Simulation summary

compound	symmetry	case	functional	remark	result
TiFeGe2	Pbam	-	DFT (r2SCAN)	-	density 7.18 g/cm³; E$_{hull}$ (compound itself excluded from the hull) 31 meV per atom; crystal binding energy relative to isolated atoms 4.63 eV atom⁻¹; total DOS at the Fermi energy 0.50 per eV per atom
ordered Mg$_{0.2}$Zn$_{0.8}$Ga	C2/m, monoclinic	-	DFT (r2SCAN)	elastically unstable	density 5.91 g/cm³
melt-quenched amorphous (ZrO$_{2}$)$_{0.88}$(TiO$_{2}$)$_{0.12}$	-	-	r²SCAN+rVV10	a learned potential made the glass	density 5.298 g/cm³; tensile modulus 140.558 GPa; mean cationic coordination number ⟨CN⟩ 6.429; average bond length 2.114 Å; formation energy E$_{f}$ -3.617 eV atom⁻¹
Ti$_{2}$ScBa$_{3}$O$_{8}$	P$\bar{3}$m1, trigonal	-	r²SCAN+U	-	density 5.08 g/cm³
Bi2Nb3Te5	P1	-	r²SCAN+rVV10	-	density 7.49 g/cm³; E$_{hull}$ (compound itself excluded from the hull) 180 meV per atom; crystal binding energy relative to isolated atoms 4.06 eV atom⁻¹; total DOS at the Fermi energy 0.35 per eV per atom
Ir$_{2}$Fe$_{3}$TeS$_{12}$	P2$_{1}$/m, monoclinic	-	DFT (r2SCAN)	-	density 5.94 g/cm³; E$_{hull}$ (compound itself excluded from the hull) 33 meV per atom; crystal binding energy relative to isolated atoms 4.07 eV atom⁻¹
Ca2TiN2	P-3m1	-	r²SCAN+rVV10	-	density 3.34 g/cm³; E$_{hull}$ (compound itself excluded from the hull) 119 meV per atom; crystal binding energy relative to isolated atoms 5.05 eV atom⁻¹; total DOS at the Fermi energy 0.37 per eV per atom
TaO(AsO4)	Cc	-	r²SCAN+D4	-	density 5.97 g/cm³
Ag4SiS4	C2	-	DFT (r2SCAN)	-	density 5.26 g/cm³
V11Cr	Cmmm	-	DFT (r2SCAN)	-	density 6.39 g/cm³
Ga$_{4}$Ir$_{2}$Mn	R$\bar{3}$m, rhombohedral	-	DFT (r2SCAN)	-	density 11.25 g/cm³; E$_{hull}$ (compound itself excluded from the hull) -41 meV per atom; crystal binding energy relative to isolated atoms 4.62 eV atom⁻¹; total DOS at the Fermi energy 0.25 per eV per atom
Cs10MoAs14O2S2I2	P1	-	DFT (r2SCAN)	-	density 3.66 g/cm³; E$_{hull}$ (compound itself excluded from the hull) 33 meV per atom; crystal binding energy relative to isolated atoms 3.07 eV atom⁻¹
RbTiO$_{10}$N$_{3}$	P2$_{1}$/c, monoclinic	-	r²SCAN+rVV10	-	density 2.60 g/cm³; E$_{hull}$ (compound itself excluded from the hull) 10 meV per atom; crystal binding energy relative to isolated atoms 4.40 eV atom⁻¹
Ru$_{2}$CaB$_{2}$	Fddd, orthorhombic	non-spin-polarized	DFT (r2SCAN)	-	density 6.06 g/cm³; crystal binding energy relative to isolated atoms 5.80 eV atom⁻¹; total DOS at the Fermi energy 0.489 per eV per atom
melt-quenched amorphous (SiO$_{2}$)$_{0.74}$(CaO)$_{0.26}$	-	-	r²SCAN+rVV10	a learned potential made the glass	density 2.568 g/cm³; tensile modulus 71.161 GPa; mean cationic coordination number ⟨CN⟩ 4.475; average bond length 1.874 Å; formation energy E$_{f}$ -3.075 eV atom⁻¹
Ni$_{4}$Ta$_{2}$Ca	I4/mmm, tetragonal	-	DFT (r2SCAN)	-	density 9.64 g/cm³; E$_{hull}$ (compound itself excluded from the hull) 62 meV per atom; crystal binding energy relative to isolated atoms 5.44 eV atom⁻¹; total DOS at the Fermi energy 0.50 per eV per atom
BaAg2Ge2	I4/mmm	-	DFT (r2SCAN)	-	density 7.20 g/cm³; E$_{hull}$ (compound itself excluded from the hull) 16 meV per atom; crystal binding energy relative to isolated atoms 3.47 eV atom⁻¹; total DOS at the Fermi energy 0.35 per eV per atom
Sn$_{4}$Cu$_{2}$La$_{3}$	C2/m, monoclinic	-	DFT (r2SCAN)	-	density 7.028 g/cm³; mean nearest-neighbor separation 2.779 Å; a-axis length 11.94 Å; unit-cell edge length b 4.576 Å; unit-cell edge length c 9.005 Å; cell angle beta (conventional cell) 101.9 °
VAu4Sb3	Cmmm	-	r²SCAN+rVV10	-	density 11.81 g/cm³; crystal binding energy relative to isolated atoms 3.62 eV atom⁻¹; total DOS at the Fermi energy 0.444 per eV per atom
ZrV2Se6	P-31m	-	r²SCAN+D3(BJ)	-	density 5.646 g/cm³; mean nearest-neighbor separation 2.535 Å; a-axis length 6.139 Å; unit-cell edge length c 6.011 Å; mean bond length between the V site and its 6 nearest neighbours 2.521 Å
melt-quenched amorphous Ge$_{17}$Te$_{15}$Se$_{68}$	-	-	r²SCAN+rVV10	a learned potential made the glass	density 4.49 g/cm³
VMnF$_{7}$	C2/m, monoclinic	-	r²SCAN+U	-	density 3.12 g/cm³; E$_{hull}$ (compound itself excluded from the hull) 19 meV per atom
SnAu$_{2}$	I4/mmm, tetragonal	-	DFT-PBEsol	-	density 14.65 g/cm³; mean nearest-neighbor separation 2.818 Å; a-axis length 3.700 Å; unit-cell edge length c 8.490 Å; mean bond length between the Sn site and its 14 nearest neighbours 3.163 Å
amorphous In70Zn30 oxide	-	-	r²SCAN+rVV10	a learned potential made the glass	density 6.663 g/cm³; tensile modulus 107.531 GPa; mean cationic coordination number ⟨CN⟩ 5.233; average bond length 2.117 Å; formation energy E$_{f}$ -1.716 eV atom⁻¹